Simulation summary

crystal; symmetry; case; theory; remark; result
Cs3U2Ge2O11; P2_1/c; -; r2SCAN+U; -; "mean Bader basin volume (Cs) 36.1 Å³; mean Bader basin volume (U) 15.3 Å³; mean Bader basin volume (Ge) 8.1 Å³; mean Bader basin volume (O) 17.2 Å³"
CaMnFeGe2; I-4m2; (104) surface; DFT (r2SCAN); -; surface energy 1.08 J/m2
GeSiS3; P21/c; Ge vacancy, in the growth that favours it most; r2SCAN+rVV10 with HSE06 band edges; further charges may be stable; "formation energy with Fermi level at valence band top (charge 0) 1.67 eV; formation energy with Fermi level at valence band top (charge -1) 2.36 eV; formation energy with Fermi level at valence band top (charge -2) 3.73 eV"
Sr3PtO6; R-3; at 600 K; DFT (r2SCAN); -; "median free path (heat carriers) 27 nm; median speed (heat carriers) 2.4 km/s; median lifetime (heat carriers) 10 ps"
La5Sn3Br; P6_3/mcm; -; DFT (r2SCAN); -; "mean on site force constant (La) 66 N/m; mean on site force constant (Sn) 67 N/m; mean on site force constant (Br) 72 N/m"
TaRh2Ru; P4/mmm; -; DFT-PBEsol; without LO-TO splitting; highest zone-center phonon 222 cm-1
Ru2AlP; Cmcm; (100) surface, 4.6 Å film; DFT (r2SCAN); -; surface energy 2.28 J/m2
Fe2PdSe4; C2/m; -; DFT (r2SCAN); -; "plasma frequency 2.15 eV; rms Fermi velocity 2.27 ×10⁵ m/s; resistivity times mean free path 27.3 ×10⁻¹⁶ Ω m²; lowest plasma frequency 1.54 eV; highest plasma frequency 2.48 eV; resistivity times mean free path along best axis 21.2 ×10⁻¹⁶ Ω m²"